First-principles data

Task: estimate the r2SCAN+D3(BJ)-ATM result for CdCsClBr2 (space group P21/m).
Answer: cell volume V (Z = 2) 342.2 Å³

Task: estimate the r2SCAN result for Sc3Zr2Mo4C9 (space group R-3m).
Answer: cell volume V (hexagonal axes, 54 atoms) 614.5 Å³